Calculated properties

r2SCAN predicts that Sr5Ge2N6 (C2/c) has a conduction-band Fröhlich electron–phonon coupling constant of 1.67, an electron polaron binding energy of 65 meV, an electron polaron mass of 0.41 m0, a dimensionless Fröhlich hole–phonon coupling constant of 4.56, a h⁺ polaron binding energy of 187 meV and a mean longitudinal optical phonon energy of 38 meV.

r2SCAN predicts that stannite-type CuZn2GaSe4 has a conduction-band Fröhlich electron–phonon coupling constant of 0.240, an electron polaron binding energy of 7.2 meV, an electron polaron mass of 0.11 m0, a dimensionless Fröhlich hole–phonon coupling constant of 0.559, a h⁺ polaron binding energy of 17 meV and a mean longitudinal optical phonon energy of 30 meV.

r2SCAN predicts that CaAlSiO4F (C2/c) has a conduction-band Fröhlich electron–phonon coupling constant of 2.52, an electron polaron binding energy of 186 meV, an electron polaron mass of 0.83 m0, a dimensionless Fröhlich hole–phonon coupling constant of 6.83 and a mean longitudinal optical phonon energy of 71 meV.

r²SCAN+rVV10 and r²SCAN gives defect chalcopyrite CdAl2Se4 (I-4) a conduction-band Fröhlich electron–phonon coupling constant of 0.602, an electron polaron binding energy of 19 meV, an electron polaron mass of 0.24 m0 and a mean longitudinal optical phonon energy of 31 meV.

r2SCAN gives CaAlTaO5 (C2/c) a conduction-band Fröhlich electron–phonon coupling constant of 3.78, an electron polaron binding energy of 274 meV, a dimensionless Fröhlich hole–phonon coupling constant of 5.71 and a mean longitudinal optical phonon energy of 68 meV.

r2SCAN gives Ag2TeO3 (P21/c) a conduction-band Fröhlich electron–phonon coupling constant of 2.46, an electron polaron binding energy of 81 meV, an electron polaron mass of 1.7 m0, a dimensionless Fröhlich hole–phonon coupling constant of 3.54, a h⁺ polaron binding energy of 119 meV and a polaronic hole mass of 4.9 m0.

r2SCAN gives Cd3BeS4 (I-42m) a conduction-band Fröhlich electron–phonon coupling constant of 0.642, an electron polaron binding energy of 25 meV, an electron polaron mass of 0.23 m0, a dimensionless Fröhlich hole–phonon coupling constant of 1.19, a h⁺ polaron binding energy of 47 meV and a polaronic hole mass of 0.90 m0.

r2SCAN gives BiScS3 (R3c) a conduction-band Fröhlich electron–phonon coupling constant of 1.91, an electron polaron binding energy of 64 meV, a dimensionless Fröhlich hole–phonon coupling constant of 1.89, a h⁺ polaron binding energy of 64 meV, a polaronic hole mass of 1.6 m0 and a mean longitudinal optical phonon energy of 33 meV.

r²SCAN+rVV10 and r²SCAN gives HfTi2S6 (P-31m) a conduction-band Fröhlich electron–phonon coupling constant of 1.17, an electron polaron binding energy of 43 meV, an electron polaron mass of 0.87 m0 and a mean longitudinal optical phonon energy of 37 meV.

r2SCAN predicts that CuCNH2S2 (P212121) has a conduction-band Fröhlich electron–phonon coupling constant of 1.10, an electron polaron binding energy of 54 meV, an electron polaron mass of 2.0 m0 and a mean longitudinal optical phonon energy of 49 meV.

r2SCAN predicts that kesterite-type Cu2ZnGeS4 has a conduction-band Fröhlich electron–phonon coupling constant of 0.209, an electron polaron binding energy of 8.2 meV, an electron polaron mass of 0.20 m0, a dimensionless Fröhlich hole–phonon coupling constant of 0.417, a h⁺ polaron binding energy of 17 meV and a mean longitudinal optical phonon energy of 39 meV.

r²SCAN+rVV10 and r²SCAN gives CdC2O4·3H2O (P-1) a conduction-band Fröhlich electron–phonon coupling constant of 9.45 and a mean longitudinal optical phonon energy of 56 meV.

r2SCAN gives beta-Zn2V2O7 (C2/m) a conduction-band Fröhlich electron–phonon coupling constant of 4.48, an electron polaron binding energy of 213 meV, an electron polaron mass of 5.4 m0 and a mean longitudinal optical phonon energy of 45 meV.

r2SCAN gives SmPO4 (P21/c) a conduction-band Fröhlich electron–phonon coupling constant of 4.00, an electron polaron binding energy of 244 meV, an electron polaron mass of 3.9 m0 and a mean longitudinal optical phonon energy of 58 meV.

r2SCAN predicts that KMgP (P4/nmm) has a conduction-band Fröhlich electron–phonon coupling constant of 0.889, an electron polaron binding energy of 30 meV, an electron polaron mass of 0.28 m0 and a mean longitudinal optical phonon energy of 34 meV.

r2SCAN gives In4Sn3O12 (P1) a conduction-band Fröhlich electron–phonon coupling constant of 1.22, an electron polaron binding energy of 69 meV, an electron polaron mass of 0.25 m0 and a mean longitudinal optical phonon energy of 56 meV.